DFT results

With r2SCAN meta-GGA, we obtain for ScCo4Pd [F-43m] a m(Sc) of -0.36 μ_B, a m(Co) of 1.91 μ_B and a m(Pd) of 0.20 μ_B. Calculations on C11H9BrO4 [P2_1] with r²SCAN+rVV10 yield a minimum C–H interatomic distance of 1.08 Å, a minimum C–O interatomic distance of 1.22 Å, a C–C nearest-neighbor distance of 1.35 Å and a minimum C–Br interatomic distance of 1.89 Å. Calculations on MnIr2Ga8 [C2/m] with r2SCAN meta-GGA yield a mean net atomic charge of Mn from Bader analysis of 0.02 e, a mean net atomic charge of Ir from Bader analysis of -1.39 e and a mean net atomic charge of Ga from Bader analysis of 0.34 e. With r²SCAN+rVV10, we obtain for CrPS4 [C2/m] (at 300 K) a lattice thermal conductivity along the a axis within a single 100 nm grain of 9.7 W/m-K, an intragrain lattice thermal conductivity along b for a grain size of 100 nm of 6.2 W/m-K and a c-axis lattice thermal conductivity of a single 100 nm grain of 0.98 W/m-K. With r2SCAN meta-GGA, we obtain for CoIr2 [P-3m1] a mean Bader basin volume V_Bader of Co of 10.2 Å3 and a mean Bader basin volume V_Bader of Ir of 14.8 Å3. Calculations on the (100) surface of CaRhSn2 [Cmcm] (ending in CaRhSn2 over CaRhSn2) with r2SCAN meta-GGA yield a work function of 4.01 eV. Calculations on NaYSi2O6 [P21/c] with r²SCAN + SOC yield an energy separation of the spin-split valence bands of 0.00 meV, a spin-splitting parameter α of the valence band of 0.00 eV Å, a conduction-band spin splitting of 0.00 meV and a conduction-band spin-splitting constant α of 0.00 eV Å. With HSE06 hybrid DFT, we obtain for the neutral V_Ge defect (site 2 of 3) in ordered Ge0.75Si0.25 [Pmc2_1] (calculated in a cell of 32 atoms) (remark: doubtful: a label or description may not fit the structure that was computed) a theoretical maximum bandgap in the neighbourhood of the Fermi energy of 0.218 eV and a theoretical HOMO-LUMO gap of 0.000 eV. Calculations on Cr2Rh3 [I4/mmm] with DFT-LDA (remark: doubtful: it includes the strain energy of another functional's geometry) yield a formation energy per atom of -0.06 eV/atom. With r²SCAN+rVV10 with HSE06 band edges, we obtain for the In_Cd defect in hexagonal cadmium monosulfide (growth conditions most conducive to defect formation) (remark: further charges may be stable) a defect formation energy with E_F halfway between the VBM and CBM of -0.54 eV. With r2SCAN meta-GGA, we obtain for Ta3SiN [Cmcm] a mean net atomic charge of Ta from Bader analysis of 1.09 e, a mean net atomic charge of Si from Bader analysis of -1.42 e and a mean net atomic charge of N from Bader analysis of -1.83 e. With r²SCAN+U, we obtain for Ni3OF5 [P1] a ΔE_hull of 68 meV/atom and a ρ of 4.81 g/cm^3. With PET-OMAD-S (machine-learned potential), we obtain for Zr2Nb4C3 [P-3m1] a lowest optical-branch frequency at the BZ center (negative for an imaginary mode) of 37.07 cm-1. With r²SCAN+U, we obtain for V3O5F [Pm] a hole effective mass at 13° from the a axis of 2.2 m_0, a hole effective mass along the b axis of 4.0 m_0 and a hole effective mass at 13° from the c* axis of 5.0 m_0. Calculations on Pt2NiCu3 [C2/m] with EAM (force field) yield a lowest optical-branch frequency at the BZ center (negative for an imaginary mode) of 80.55 cm-1. Calculations on LaSc5Zn4 [P4/mmm] with r2SCAN meta-GGA yield a formation energy per atom of -0.30 eV/atom.